DFT results

CaIn4Se7 (Pmn21) by r2SCAN+rVV10 → bulk modulus 19 GPa
C14H16N2O (P-1) by r2SCAN+rVV10 shifted to the HSE06 gap → refractive index at long wavelengths 1.84, electronic permittivity 3.39, refractive index at 589 nm 1.95, birefringence at long wavelengths 0.528, birefringence at 589 nm 0.731, onset of direct absorption at 1 per μm 3.28 eV
MgMnSnO4 (Imma) by r2SCAN+U → energy of formation -2.3 eV per atom
BaCdFSb (P4/nmm), at T = 300 K by r2SCAN+rVV10 → lattice thermal conductivity within one 100 nm grain (a) 1.9 W/(m K), lattice thermal conductivity within one 100 nm grain (b) 1.9 W/(m K), lattice thermal conductivity within one 100 nm grain (c) 1.1 W/(m K)
Sc6AgIn3 (P21/m) by DFT-r2SCAN → states at the Fermi level 0.61 per eV per atom
In3Mn2Zr3 (P-62m) by DFT-r2SCAN → quadrupole coupling size (Mn) 10.3 MHz, highest NQR line (Mn) 3.09 MHz, field gradient Vzz (In) -10.8 ×10²¹ V/m², field gradient's asymmetry (In) 0.56, quadrupole coupling size (In) 202 MHz, highest NQR line (In) 32.7 MHz
O6Si2V (C2/c) by r2SCAN+U → gain of a spin spiral over the lowest collinear order 0.0 meV per magnetic atom, share of a twist's cost that competing couplings take away 0.00 %, angle from collinear of the spiral's nearest spins that turn 0.00 °, twist of the spin spiral 0 ° per nm
Li4Sc3AlSe8 (R-3m) by DFT-r2SCAN → electron mass (in the ab plane) 0.30 m_e, electron mass (along c) 5.8 m_e
Br6CsMgSb (P312), external pressure of 6 GPa by r2SCAN+D3(BJ) → lowest optical phonon at the zone centre (negative if imaginary) -48.91 cm⁻¹, mean electronic relative permittivity 4.070, long-wavelength refractive index (mean over directions) 2.017, birefringence (extraordinary less ordinary index) -0.068
Ca2Al3 (Fdd2), (100) surface, 7.6 Å film by DFT-r2SCAN → work function 3.0 eV
Pb2SSnTe2 (P3m1) by DFT-HSE06 → theoretical band gap 0.7 eV
BaCoP2Rh (I-4m2) by DFT-r2SCAN → net moment 0.0 μB per atom
GaNbNi (F-43m) by DFT-r2SCAN (remark: signs depend on the cell's orientation) → piezoelectric strain coefficient (d14) 1.2 pC/N
Ba3InO (Pm-3m) by r2SCAN+rVV10 → wavelength (dip in reflectance) 400 nm, reflectance (dip in reflectance) 23 %
Ti3Pt4Cu (Pmma) by DFT-r2SCAN → states at the Fermi level 0.44 per eV per atom
amorphous Sb25Te75 (at.%) by r2SCAN+rVV10 (remark: a learned potential made the glass; this method failed its lab check; its conductivities tend to be low) → Allen-Feldman thermal conductivity at 300 K 0.165 W/(m K), thermal diffusivity at 300 K 0.144 mm²/s